Simulation summary

| compound | space group | method | remark | result |
|---|---|---|---|---|
| Mg2V3S5 | No. 164 | r²SCAN | - | maximum local magnetic moment 2.31 μB; saturation magnetization 0.00 T; FM stabilisation energy against the most favourable competing order -261 meV per magnetic atom |
| ScMn3Si | No. 11 | r²SCAN | - | maximum local magnetic moment 3.85 μB; saturation magnetization 0.00 T; magnitude of the spin polarization at the Fermi level 0.00 %; FM stabilisation energy against the most favourable competing order -192 meV per magnetic atom |
| FeCoSb | F-43m | r²SCAN | - | maximum local magnetic moment 3.12 μB; saturation magnetization 0.97 T; magnitude of the spin polarization at the Fermi level 100 %; FM stabilisation energy against the most favourable competing order 127 meV per magnetic atom |
| Cu2RhTiO6 | No. 34 | r²SCAN | the magnetic order is undecided | maximum local magnetic moment 0.09 μB; saturation magnetization 0.00 T; FM stabilisation energy against the most favourable competing order 0.0 meV per magnetic atom |
| LaYRhAl4Si2 | No. 129 | r²SCAN | - | maximum local magnetic moment 0.14 μB; saturation magnetization 0.03 T; magnitude of the spin polarization at the Fermi level 2 %; FM stabilisation energy against the most favourable competing order 32 meV per magnetic atom |
| Cu4GeO6 | No. 21 | r2SCAN+U | - | maximum local magnetic moment 0.66 μB; saturation magnetization 0.00 T; FM stabilisation energy against the most favourable competing order -25 meV per magnetic atom |
| MnFeB | Fddd | r²SCAN | the magnetic order is undecided | maximum local magnetic moment 2.57 μB; saturation magnetization 2.02 T; magnitude of the spin polarization at the Fermi level 5 %; FM stabilisation energy against the most favourable competing order 0.3 meV per magnetic atom |
| NiScAlS4 | No. 129 | r2SCAN+rVV10 | - | maximum local magnetic moment 1.17 μB; saturation magnetization 0.00 T; magnitude of the spin polarization at the Fermi level 0.00 %; FM stabilisation energy against the most favourable competing order -228 meV per magnetic atom |
| La2CoGa6 | No. 225 | r²SCAN | the magnetic order is undecided | maximum local magnetic moment 0.60 μB; saturation magnetization 0.00 T; magnitude of the spin polarization at the Fermi level 0.00 %; FM stabilisation energy against the most favourable competing order -3 meV per magnetic atom |
| Ni9Pt | No. 139 | r²SCAN | - | maximum local magnetic moment 0.88 μB; saturation magnetization 0.73 T; magnitude of the spin polarization at the Fermi level 78 % |
| YHf2In4 | No. 139 | r2SCAN+rVV10 | the magnetic order is undecided | maximum local magnetic moment 0.30 μB; saturation magnetization 0.03 T; magnitude of the spin polarization at the Fermi level 11 %; FM stabilisation energy against the most favourable competing order 1 meV per magnetic atom |
| HfV2O6 | No. 12 | HSE06 | the magnetic order is undecided | maximum local magnetic moment 0.72 μB; saturation magnetization 0.00 T; FM stabilisation energy against the most favourable competing order -1 meV per magnetic atom |